Calculations on MgZn4Se5 in I-4 (temperature: 300, grain: 20) with Boltzmann equation in r2SCAN yield a lattice thermal conductivity (κxx + κyy + κzz)/3 at 300 K (r2SCAN, BTE) of 12.88 W/m·K, a lattice contribution to the thermal conductivity along the least conducting axis at 300 K, calculated by solving the BTE with the r²SCAN functional of 12.21 W/m·K, an anisotropy factor κ_lat(max)/κ_lat(min) at T = 300 K from the BTE with the r2SCAN meta-GGA of 1.08, a mean fractional phonon linewidth at T = 300 K from r²SCAN Boltzmann transport calculations of 0.90 %, a Wigner coherence term as a fraction of the total lattice thermal conductivity at 300 K (r2SCAN, Boltzmann transport) of 1.00 % and a direction-averaged κL (r2SCAN, 300 K, 20 nm grains) of 2.65 W/m·K.

Calculations on ScGa3N4 in P63mc (temperature: 300) with Boltzmann equation in r2SCAN yield a lattice thermal conductivity (κxx + κyy + κzz)/3 at 300 K (r2SCAN, BTE) of 55.00 W/m·K, a r2SCAN phonon thermal conductivity κph in the direction of poorest heat conduction at 300 K of 51.0 W/m·K, an anisotropy factor κ_lat(max)/κ_lat(min) at T = 300 K from the BTE with the r2SCAN meta-GGA of 1.21, a mean fractional phonon linewidth at T = 300 K from r²SCAN Boltzmann transport calculations of 0.44 % and a Wigner coherence term as a fraction of the total lattice thermal conductivity at 300 K (r2SCAN, Boltzmann transport) of 0.53 %.